Simulation summary

* Ca2ZnO3 (C2/c): HSE06 hybrid DFT calculated direct gap Eg^dir 4.30 eV
* Cs5H4Br (C2/m): r2SCAN+rVV10 shifted to the HSE06 gap direct absorption onset at α = 1 μm⁻¹ 3.87 eV, calculated absorption threshold measured from the band-gap energy 0.01 eV, direct absorption onset at α = 10 μm⁻¹ 3.99 eV, direct-transition absorption coefficient α(589 nm) 0.00 per μm, theoretical maximum power conversion efficiency of a 0.5 μm thick solar cell from direct absorption 0.1 %
* Remeika phase La3Rh4Sn13, (111)-oriented surface, top layer 3 Sn, then Sn: r2SCAN meta-GGA WF 4.22 eV
* PbSe3Ti (Pnma): r2SCAN+rVV10 ρ 6.65 g/cm^3, E_hull (compound itself excluded from the hull) 37 meV per atom, cohesive energy of the solid 4.24 eV/atom
* Mg3Cu2 (P4/mbm): r2SCAN meta-GGA reflectivity (450 nm) 84 %, reflectivity (550 nm) 86 %, reflectivity (633 nm) 87 %, reflectivity (650 nm) 87 %
* Ga5Rh6 (Immm): r2SCAN meta-GGA ωp 5.39 eV, √⟨v_F²⟩ 7.35 ×10⁵ m/s, ρ0 × λ 12.9 ×10⁻¹⁶ Ω m², ħω_p,min 5.17 eV, largest intraband plasma frequency 5.53 eV, product of bulk resistivity and mean free path (ρ0λ) along the optimal axis 12.1 ×10⁻¹⁶ Ω m²
* C10H12Nd2O14 (P-1): r2SCAN+rVV10 electron DOS mass mde 18 m₀, effective density of states for electrons at T = 300 K 2e+21 cm⁻³, energy offset of the second conduction band from the first 0.96 eV, hole effective mass 5.9 m₀, DOS effective mass m*_DOS (holes) 7.3 m₀, effective density of states for holes at T = 300 K 5e+20 cm⁻³
* Al4Ga2PtY (P4/mmm): r2SCAN meta-GGA mean imaginary dielectric constant ε₂ due to interband transitions at wavelengths of 800 to 2500 nm 34